Computed values

Within r2SCAN+U, PbCd2Ni2O6 [No. 12] is found to have a volume of the unit cell of 273.9 Å³ and a number of atoms in the cell of 22.